Formula	Symmetry	System	Method	Lattice thermal conductivity within one 100 nm grain (a) [W/(m K)]	Lattice thermal conductivity within one 100 nm grain (b) [W/(m K)]	Lattice thermal conductivity within one 100 nm grain (c) [W/(m K)]
NaVF₄	P2₁/c	T/K = 300	r2SCAN+U	1.4	1.9	2.1
LiCuO	I4/mmm	at 300 K	r2SCAN	5.0	5.0	4.3
PtGeS₄	C2/m	T/K = 600	r2SCAN+rVV10	0.97	10	9.3
Ba₂SeF₂	I4/mmm	T/K = 600	r2SCAN+rVV10	1.9	1.9	0.91
Ce₃FeAlS₇	P6₃	T/K = 300	r2SCAN	0.62	0.62	1.0
Cu₃NbSe₂S₂	Cmm2	T/K = 300	r2SCAN	2.9	2.9	2.8
magnesium sulphide (MgS)	R3m	T/K = 600	r2SCAN	9.9	9.9	8.8
BaSr₂F₆	I4/mmm	T/K = 300	r2SCAN	4.5	4.5	2.6
Sr₂Hf₃S₈	C2/m	T/K = 300	r2SCAN+rVV10	1.8	2.0	2.5
Zr2TiNi4Sb4	I-42m	at 300 K	r2SCAN	4.9	4.9	4.2
AgMg2AlS4	I-42m	at 300 K	r2SCAN	2.2	2.2	2.4
Bi4Te3Se3	Cm	at 300 K	r2SCAN+rVV10	0.34	1.5	1.3
CaTi4O9	P4/n	at 600 K	r2SCAN	3.2	3.2	2.2
ZnGa2Te3S	P1	at 600 K	r2SCAN+rVV10	1.9	1.9	2.2
BaSr₂As₂	P-3m1	T/K = 600	r2SCAN+rVV10	0.89	0.89	0.95
AgIn3P2Te2	P-4m2	at 300 K	r2SCAN+rVV10	2.0	2.0	0.56
Ba₂Ni(BO₃)₂	C2/m	T/K = 600	r2SCAN+U	1.7	1.6	1.1
Sc2Se2S	C2/m	at 600 K	r2SCAN	1.8	1.9	1.5
Ba₆Lu₂W₃O₁₈	R-3m	T/K = 300	r2SCAN	2.4	2.4	1.5
Ba6AsP3	R3	at 600 K	r2SCAN+rVV10	0.53	0.53	0.57
rhombohedral lanthanum cobalt manganite	-	T/K = 600	r2SCAN+U	1.4	1.4	1.5
MgCoPdO₄	Imma	T/K = 300	r2SCAN+U	10	14	8.4
K₂ZnSi₂O₆	C222₁	T/K = 600	r2SCAN	0.81	0.88	1.4
fergusonite neodymium niobate	-	T/K = 600	r2SCAN	2.0	1.7	2.1